Calculations on RuZn2Ge in P63/mmc with OFR2 yield a cell volume of 121.6 Å³, a number of formula units Z of 2 and a volume per atom of 15.20 Å³.